Calculated properties

1. PdPt$_{2}$Cu$_{9}$ in #123: DFT-r2SCAN volume-normalized absorption cross section of a small nanosphere in water (400–700 nm) 19 μm²/μm³, volume-normalized absorption cross section of a small nanosphere in water (700–1350 nm) 4.7 μm²/μm³
2. Tl2VCl4 in I4/mmm: r2SCAN+U+rVV10 Cl 3p-band center vs. VBM (occupied states) -3.39 eV
3. YMoMnSi$_{2}$ in #119: DFT-r2SCAN total magnetic moment per atom 0.56 μB/atom
4. h-boron nitride in #194, V$_{B}$-V$_{N}$ complex: DFT-HSE06 (remark: the host may rearrange around v_B–v_N(+2)) total magnetization for charge state q = +2 2 μB
5. TiCoAl in Cmcm, neutral Al vacancy, 36-atom cell, from the pure elements: SevenNet-0 (machine-learned potential) defect formation enthalpy ΔH$_{f}$ 2.67 eV
6. K$_{3}$MoN$_{3}$ in #63: r2SCAN + spin-orbit coupling r2SCAN gap with SOC 1.60 eV
7. SrNiAl$_{9}$ in #194: DFT-r2SCAN interband imaginary permittivity ε″ at 3 eV 17, interband imaginary permittivity ε″ at 5 eV 4.2
8. LaInS$_{3}$ in #62, F$_{S}$, 4c site (0.35, 0.25, 0.51), most favorable growth conditions for this defect: r2SCAN with HSE06 band edges defect formation energy at mid-gap 0.06 eV